First-principles data

According to MS2, Ag2 Cd1 Pb1 S2 Se2 (space group Fmm2) has a calculated band-gap energy of 0.00 eV.